NaLiTaNbO6 in R3 was studied in PBEsol, where its unit cell volume (hexagonal axes) equals 358.6 Å³ and its number of formula units Z equals 3.